Simulation summary

At the DFT-r2SCAN level, Ca2Pd5P2 (space group P4/mmm) shows an Im ε_inter at ħω = 0.5 eV of 29, an Im ε_inter at ħω = 0.75 eV of 40, an Im ε_inter at ħω = 1 eV of 40, an Im ε_inter at ħω = 1.25 eV of 37, an Im ε_inter at ħω = 1.5 eV of 30 and an Im ε_inter at ħω = 2 eV of 22.
At the HSE06 with spin–orbit coupling level, electrons in the conduction band of orthorhombic Sc2HfS5 (space group Cmcm, No. 63) shows a peak thermoelectric power factor per relaxation time at room temperature for a thermopower magnitude of 100 μV/K or more of 5.9 ×10¹⁰ W/(m K² s).
At the PBEsol+SOC level, tetragonal PtCu2Al (space group P4/mmm, No. 123) shows a DOS within ~0.2 eV of E_F of 0.397 states/eV per atom and a mean Fermi velocity ⟨v_F⟩ of 6.282 10⁵ m/s.
At the DFT-r2SCAN level, BaAu3Ga (space group I4mm) shows a V_zz(Ba) of -2.69 ×10²¹ V/m², a η of the EFG at Ba of 0.00, a magnitude of C_Q(Ba) of 15.3 MHz, a highest nuclear quadrupole resonance frequency of barium of 7.67 MHz, a V_zz(Ga) of -1.22 ×10²¹ V/m² and a η of the EFG at Ga of 0.00.
At the DFT-r2SCAN level, monoclinic LaRhSn (space group C2/m, No. 12) shows a 5d-projected local density of states at the Fermi level per eV per lanthanum atom of 0.33, a 4f-projected local density of states at the Fermi level per eV per lanthanum atom of 0.046, a 4d-projected local density of states at the Fermi level per eV per rhodium atom of 0.22, a 5s-projected local density of states at the Fermi level per eV per tin atom of 0.027 and a 5p-projected local density of states at the Fermi level per eV per tin atom of 0.21.
According to DFT-PBEsol, the (001) surface of La5Pt2 (space group C2/c) (10.8 Å film) has a surface energy of 0.98 J m-2.
At the r2SCAN+rVV10 level, monoclinic Be2(BO3)(OH)·H2O (space group Cc, No. 9) shows a density-of-states mass m_d* for holes of 8.8 m0, a N_v at room temperature of 6.6e+20 per cm³ and a splitting of the top two valence bands of 0.00 eV.
At the r2SCAN+rVV10 level, Rb5PtAs2 (space group P63/mmc) shows a modulus of rigidity of 6.0 GPa, a modulus of elasticity in tension of 16.1 GPa, a lateral contraction ratio ν of 0.35, a ρ of 4.39 g/cm^3, a hydrostatic bulk modulus of 18.4 GPa and a universal anisotropic index of 4.5.